Calculations on NaHg2F8 (C2/m) with hybrid DFT (HSE06) yield a maximum magnitude of the atomic-sphere moment μ(Hg) of 0.18 μB. With hybrid DFT (HSE06), we obtain for Sr3NbO6 (P21/c) a maximum magnitude of the atomic-sphere moment μ(O) of 0.26 μB. With hybrid DFT (HSE06), we obtain for Rb2Co2O3 (Pnma) a maximum magnitude of the atomic-sphere moment μ(Co) of 2.39 μB. Calculations on PaNbVO6 (P-31c) with hybrid DFT (HSE06) yield a maximum magnitude of the atomic-sphere moment μ(V) of 2.05 μB and a maximum magnitude of the atomic-sphere moment μ(Pa) of 0.11 μB.